formula & space group & theory & result \\
\hline
S$_{2}$Ta$_{3}$ & No. 39 & r²SCAN & total spin moment per formula unit 0.00 μB \\
gamma′-GaNi$_{3}$ & - & DFT-LDA & total spin moment 0.75 μB/formula unit \\
AlLuZn$_{2}$ & No. 225 & GGA-PBE & net magnetisation 0.00 μB per formula unit \\
BaRhSbSn$_{2}$ & No. 107 & GGA-PBEsol & magnetic moment 0.00 μB per formula unit \\